Simulation summary

Nb4S5Se3 (Cm) | LDA | density of states within about 0.4 eV of the Fermi level: 0.703 states/eV per atom
SrAl2P2 (P63/mmc) | HSE06+BSE | median energy of the optical transitions: 3.955 eV
Ba4BiSbO (I4mm) | r2SCAN+rVV10 and r2SCAN | elastic constant (C11): 67.9 GPa | elastic constant (C12): 22.9 GPa | elastic constant (C13): 20.7 GPa | elastic constant (C33): 54.9 GPa | elastic constant (C44): 17.6 GPa | elastic constant (C66): 26.7 GPa
Na5GaGe2 (P21/m), (010) face | r2SCAN | surface energy: 0.3 J/m2
Ba3LaRu2O9 (P63/mmc) | r2SCAN | percent change of axes for 1 percent of volume (a): 0.32 | percent change of axes for 1 percent of volume (c): 0.37
Na5AgF6 (C2/m) | r2SCAN | mean Bader basin volume (Na): 7.8 Å³ | mean Bader basin volume (Ag): 19.0 Å³ | mean Bader basin volume (F): 15.7 Å³
SrAgAsO4 (Cmcm) | r2SCAN | bulk modulus: 86 GPa
HfTiInAl (P4mm) | r2SCAN | volume: 19 Å³/atom
BaRhIn6 (P4/mmm) | r2SCAN | bulk modulus: 58 GPa
SrCaZnP2 (Cmc21) | r2SCAN | mean longitudinal polar phonon: 36 meV
Ag2GaAl (Pmm2) | r2SCAN | resistivity times mean free path along worst axis: 13.5 ×10⁻¹⁶ Ω m²
BaPb2Cl6 (P-31m) | r2SCAN+rVV10 shifted to the HSE06 gap | refractive index at long wavelengths: 1.86 | electronic permittivity: 3.45 | refractive index at 589 nm: 1.91 | birefringence at long wavelengths: 0.036 | birefringence at 589 nm: 0.039 | Abbe number: 25